With mBEEF, we obtain for copper metasilicate (Pmma, no. 51) (-0.8% isotropic strain within the (001) plane) (remark: not the ground state) a highest spin magnetic moment among all atomic sites of 0.716 μ_B.

Calculations on Cs4Pa3O10 (I4/mmm, no. 139) with DFT-r2SCAN (remark: may be too low, without LO-TO splitting) yield a largest phonon frequency in the Brillouin zone of 720 cm⁻¹.

Calculations on Cs3AcNp2O9 (P-3m1) with DFT-r2SCAN yield an electron effective mass in the ab plane of 5.0 m_e and an electron effective mass along c of 49 m_e.

With DFT-r2SCAN, we obtain for Ta8Fe (I4/mmm, no. 139) a bulk elastic modulus of 193 GPa.

With r2SCAN+U, we obtain for ilmenite-type manganese metagermanate(01-12) surface (R-3, no. 148) (outermost layer O, subsurface O and Mn) a surface energy per unit area of 1.20 J/m^2.

With DFT-r2SCAN, we obtain for a substitutionally disordered alloy of Y3Ru0.75Rh0.25 (Pnma, no. 62) an average Y–Ru bond length of 2.95 Å and an average Y–Rh bond length of 2.97 Å.

Calculations on CuZn3O(PO4)2(11-1) surface (C2/m, no. 12) with DFT-r2SCAN yield a surface energy per unit area of 0.58 J/m^2.

Calculations on Y3Pd2Au3 (P-62m) with DFT-r2SCAN yield an imaginary part of the interband dielectric function at 0.5 eV of 100, an imaginary part of the interband dielectric function at 0.75 eV of 37, an imaginary part of the interband dielectric function at 1 eV of 28, an imaginary part of the interband dielectric function at 1.25 eV of 23, an imaginary part of the interband dielectric function at 1.5 eV of 16 and an imaginary part of the interband dielectric function at 2 eV of 10.